{"compound": "orthorhombic NiIr2", "space_group": "Immm", "system": "(110) face", "method": "RPBE", "remark": "on (110), nearest to Ir", "dissociative adsorption barrier of gas-phase H2 (RPBE) [eV]": 0.14, "RPBE transition-state energy for H2 dissociation [eV]": 0.14}
{"compound": "rhombohedral Ba13W10O39", "space_group": "R-3m", "system": "(0001) face", "method": "RPBE", "remark": "on the first side of (0001), next to Ba and O", "dissociative adsorption barrier of gas-phase H2 (RPBE) [eV]": 2.47, "RPBE transition-state energy for H2 dissociation [eV]": 2.47}